| Compound | Space group | Theory | Cell volume V (Z = 2) [Å³] |
|---|---|---|---|
| K2EuZnSb2 | Pmc2_1, #26 | PBE+U | 393.6 |